First-principles data

We ran r²SCAN on FePdOTe [P4/nmm] (at 300 kelvin) (remark: metallic, and in good metals electrons carry most of the heat; the lattice part leaves out scattering by electrons, so may be too high) and found that its lattice thermal conductivity along the a axis within a single 100 nm grain is 4.0 W/(m·K), its κL along b in a single 100 nm grain is 4.0 W/(m·K) and its κL ∥ c (within one 100 nm grain) is 1.0 W/(m·K). We ran r²SCAN on CaSeO₃ (calcium selenite) [P2₁/c] (at 300 kelvin) and found that its lattice thermal conductivity along the a axis within a single 100 nm grain is 1.7 W/(m·K), its κL along b in a single 100 nm grain is 2.8 W/(m·K) and its κL ∥ c (within one 100 nm grain) is 2.4 W/(m·K). When MgGa2Te2Se2 [P1] (at 300 K) is calculated with r²SCAN+rVV10, the lattice thermal conductivity along the a axis within a single 100 nm grain is 2.3 W/(m·K), the κL along b in a single 100 nm grain is 2.5 W/(m·K) and the κL ∥ c (within one 100 nm grain) is 3.4 W/(m·K). We ran r²SCAN+U on Mg₂CoTa₂O₈ [C2/c] (at 600 kelvin) and found that its lattice thermal conductivity along the a axis within a single 100 nm grain is 2.0 W/(m·K), its κL along b in a single 100 nm grain is 2.3 W/(m·K) and its κL ∥ c (within one 100 nm grain) is 2.9 W/(m·K). We ran r²SCAN on CsPb [I4₁/acd] (at 300 kelvin) and found that its lattice thermal conductivity along the a axis within a single 100 nm grain is 0.16 W/(m·K), its κL along b in a single 100 nm grain is 0.16 W/(m·K) and its κL ∥ c (within one 100 nm grain) is 0.17 W/(m·K). We ran r²SCAN on BeSeO₃·H₂O [P2₁2₁2₁] (at 300 kelvin) and found that its lattice thermal conductivity along the a axis within a single 100 nm grain is 1.3 W/(m·K). We ran r²SCAN+rVV10 on ZnSnSbAs [R3m] (at 600 kelvin) and found that its lattice thermal conductivity along the a axis within a single 100 nm grain is 3.5 W/(m·K), its κL along b in a single 100 nm grain is 3.5 W/(m·K) and its κL ∥ c (within one 100 nm grain) is 1.7 W/(m·K). We ran r²SCAN on Na₃Sr₂TaO₆ [C2/m] (at 300 kelvin) and found that its lattice thermal conductivity along the a axis within a single 100 nm grain is 3.6 W/(m·K), its κL along b in a single 100 nm grain is 2.9 W/(m·K) and its κL ∥ c (within one 100 nm grain) is 2.5 W/(m·K).